First-principles data

Sr2Zn2O2SeS (No. 156) | r2SCAN | max. EO coefficient r_ij 2.86 pm/V | maximum electro-optic figure of merit n³r 23.0 pm/V | maximum electro-optic figure of merit n³r/ε (ε along the field) 2.49 pm/V
LaNb7O19 (No. 150) | r2SCAN | max. EO coefficient r_ij 3.13 pm/V | maximum electro-optic figure of merit n³r 43.9 pm/V | maximum electro-optic figure of merit n³r/ε (ε along the field) 0.72 pm/V
CaIn2ZrO6 (No. 146) | r2SCAN | max. EO coefficient r_ij 2.12 pm/V | maximum electro-optic figure of merit n³r 18.2 pm/V | maximum electro-optic figure of merit n³r/ε (ε along the field) 1.36 pm/V